Crystal, Symmetry, Case, Method, Remark, Result
IrAu8, No. 139, -, r²SCAN, -, Bader partial charge averaged over Ir sites 0.00 e; Bader partial charge averaged over Au sites 0.00 e
CsLuAgTe3, No. 63, -, r2SCAN+rVV10, -, formation enthalpy -1.04 eV atom⁻¹
Sc2VO4(AsO4), No. 119, -, HSE06, -, calculated Eg 4.77 eV
Ta3NbAs4Se4, No. 6, -, LDA, doubtful: it includes the strain energy of another functional's geometry, formation enthalpy -0.44 eV atom⁻¹
(001) BiAlO3 surface, No. 54, 4.9 Å thick film, WC, doubtful: it includes the strain energy of another functional's geometry, γ_surf 0.90 J/m2
SrCoMoN3, No. 12, -, r²SCAN, -, largest local moment 2.14 μ_B; saturation magnetic polarisation Js 0.00 T; energetic preference for ferromagnetism over the lowest-lying alternative ordering -79.5 meV per magnetic atom
Co3IrSb12, No. 148, -, r²SCAN, -, electron band mass 0.20 m_0
NiNpMoO6, P-31c, -, r2SCAN+U shifted to the HSE06 gap, -, n(E ⊥ c) at 589 nm 2.90; refractive index for 589 nm light polarised parallel to the c-axis 3.36
Pr2(HPO3)3·H2O, No. 14, "nitrogen dopant on an oxygen site (NO), 4e site (0.34, 0.12, 0.8), in equilibrium with the decomposition products of the host", r2SCAN with HSE06 band edges, -, E_form (EF at midgap) 2.94 eV
Sr2NiAuAs2, P-6m2, -, r²SCAN, -, elastic stiffness C11 142 GPa; elastic stiffness C12 68.4 GPa; elastic stiffness C13 31.9 GPa; elastic stiffness C33 90.5 GPa; elastic stiffness C44 30.7 GPa
Cu2GeSiTe4, No. 42, -, r2SCAN+rVV10, -, nearest-neighbour Si–Te distance 2.50 angstrom; nearest-neighbour Cu–Te distance 2.55 angstrom; nearest-neighbour Ge–Te distance 2.81 angstrom
lanthanum monogermanide (LaGe), No. 63, -, r²SCAN, -, "resistivity temperature coefficient α at 300 K 0.35 % per K; resistivity ρ at T = 77 K 12 μΩ·cm; ρ_wire (8 nm, 300 K, best of three axes) 68 μΩ·cm; 300 K current-weighted mean free path of conduction electrons 3.5 nm; Drude momentum relaxation time at 300 K 8.5 fs; electron thermal conductivity ke at 300 K (WF law) 11 W/m-K"
BaCu3O4, No. 65, -, r²SCAN, without LO-TO splitting, ω_max(Γ) 593 cm⁻¹
Ta3AsSe3, No. 176, -, r²SCAN, -, mean Bader basin volume V_Bader of Ta 14.4 Å^3; mean Bader basin volume V_Bader of As 20.6 Å^3; mean Bader basin volume V_Bader of Se 26.6 Å^3
GdY3(PO4)4, Cm, -, r2SCAN shifted to the HSE06 gap, -, principal index of refraction at λ = 589 nm with vibration direction 41° from c 1.67; refractive index n along [010] at λ = 589 nm 1.67; index of refraction at 49° to the a-axis for a wavelength of 589 nm 1.74
"crystalline Nb3YN4 gate electrode on HfSiO4, with 2 O/nm² at the interface", -, -, r²SCAN, a learned potential made the glass, vacuum work function of the separated metal slab 3.897 eV; rigid work of separation 2.360 J/m2
BaCuV2O7, Pnma, -, r²SCAN, -, vibrational free energy at 50 K 69 meV per atom; vibrational free energy at 100 K 67 meV per atom; vibrational free energy at 200 K 56 meV per atom; vibrational free energy at 298 K 37 meV per atom; vibrational free energy at 600 K -56 meV per atom; vibrational free energy at 1000 K -234 meV per atom
LaSi3N5, P212121, holes, r2SCAN + spin-orbit coupling, -, "S (900 K, doping 1e+18 cm⁻³) 783 μV K⁻¹; S (900 K, doping 1e+19 cm⁻³) 584 μV K⁻¹; S (900 K, doping 1e+20 cm⁻³) 386 μV K⁻¹; S (900 K, doping 1e+21 cm⁻³) 188 μV K⁻¹"
MgMn4O8, No. 44, -, r2SCAN+U, -, me* along c 0.90 m_0; electron effective mass along the b axis 0.92 m_0; me* along a 1.0 m_0
Mn3Co4, No. 139, -, MACE-MPA-0 (machine-learned potential), -, lowest optical phonon frequency at Γ (imaginary shown as negative) 119.0 cm⁻¹
La4Co5Ru, No. 5, -, r²SCAN, -, magnetization M 0.00 μ_B/atom
AgIn3P2Se2, No. 115, -, PBEsol, doubtful, direction-averaged lattice contribution to the thermal conductivity at 300 K 2.646 W/m-K; κL perpendicular to c at 300 K 3.237 W/m-K; orientation-averaged phonon thermal conductivity at 300 K for isotopically pure material 2.656 W/m-K
LaOBr(001)/Mo(110) interface, -, -, r2SCAN+rVV10, -, interlayer distance at the interface 2.41 angstrom
MgZrPt2Sb2, No. 122, -, r2SCAN + spin-orbit coupling, "The undoped crystal's own electrons and holes change the coefficient by 10 μV/K or more up to 10¹⁹ per cm³ at 600 K and up to 10¹⁹ at 900 K, and the second set's often at heavier doping and lower temperature too. Those values hang on the gap, and on giving electrons and holes the same relaxation time. HSE06 gives these bands a gap of 0.46 eV", relaxation-time-normalized electrical conductivity of the undoped crystal parallel to the a axis at 300 K 0.0053 ×10¹⁸ per Ω m s; relaxation-time-normalized electrical conductivity of the undoped crystal parallel to the a axis at 600 K 0.14 ×10¹⁸ per Ω m s; relaxation-time-normalized electrical conductivity of the undoped crystal parallel to the a axis at 900 K 0.63 ×10¹⁸ per Ω m s; relaxation-time-normalized electrical conductivity of the undoped crystal parallel to the c axis at 300 K 0.012 ×10¹⁸ per Ω m s; relaxation-time-normalized electrical conductivity of the undoped crystal parallel to the c axis at 600 K 0.24 ×10¹⁸ per Ω m s; relaxation-time-normalized electrical conductivity of the undoped crystal parallel to the c axis at 900 K 0.85 ×10¹⁸ per Ω m s